First-principles data

Calculations on tetragonal intermetallic Nb2RuAg (P4/mmm) with DFT-LDA yield a cell volume of 63.06 Å³, a number of formula units Z of 1 and a volume per atom of 15.76 Å³.
With r²SCAN, we obtain for trigonal TiWNbC3 (titanium tungsten niobium carbide) (P3m1) a cell volume (6 atoms) of 63.54 Å³.
With DFT-LDA, we obtain for Nb2O5 (Pmmn) a cell volume of 190.7 Å³, a number of formula units Z of 2 and a volume per atom of 13.62 Å³.
Calculations on rhombohedral intermetallic NbAu4 (R-3m) with MACE-MPA-0 (machine-learned potential) yield a cell volume (hexagonal axes) of 270.6 Å³ and a number of formula units Z of 3.